DFT results

Measurements on FeAl (Pm-3m) find a bulk modulus of 138 GPa (298 K, isothermal). optB86b-vdW predicts that CsCl-type iron monoaluminide has a bulk elastic modulus of 184 GPa.
DFT-r2SCAN predicts that RbTaV2O8 (space group Pnma, No. 62) has a bulk elastic modulus of 30 GPa.
MACE-MPA-0 (machine-learned potential) gives ordered Hf0.5Zr1.5SnN (space group P3m1, No. 156) a bulk elastic modulus of 164 GPa.
r2SCAN+rVV10 predicts that Bi4Sn3Te4 (space group R-3m, No. 166) has a bulk elastic modulus of 37 GPa.
DFT-r2SCAN predicts that Sc2VCr2Ge4 (space group Pnma, No. 62) has a bulk elastic modulus of 91 GPa.
r2SCAN+rVV10 predicts that AuBiSb (space group P2_13, No. 198) has a bulk elastic modulus of 81 GPa.
r2SCAN+rVV10 gives Ca4(CN2)N2 (space group Pnma, No. 62) a bulk elastic modulus of 70 GPa.
DFT-PBEsol gives ordered Cs2SiAs1.5P0.5 (space group Cm, No. 8) a bulk elastic modulus of 18 GPa.
PET-OMAD-S (machine-learned potential) predicts that Sr5Ca (space group P-62m, No. 189) has a bulk elastic modulus of 13 GPa.
DFT-PBEsol predicts that LaAu2ZnAl2 (space group P-3m1, No. 164) has a bulk elastic modulus of 97 GPa.
DFT-r2SCAN gives B20 CoGe (space group P213) a bulk elastic modulus of 154 GPa.
DFT-PBEsol predicts that Ti9Ta11Sn2Ge6C16 (space group R-3m, No. 166) has a bulk elastic modulus of 207 GPa.